Calculated properties

Compound  Symmetry  Method  Bulk modulus B [GPa]
AgWAsO6  P-31c  r2SCAN  88